Calculated properties

[DFT-r2SCAN] Cu3Au4In intermetallic (I4/mmm, no. 139): shear modulus = 21.5 GPa, Young's modulus = 61.3 GPa, Poisson ratio = 0.43, density = 14.4 g/cm³, hydrostatic bulk modulus = 141 GPa, universal anisotropy index = 6.6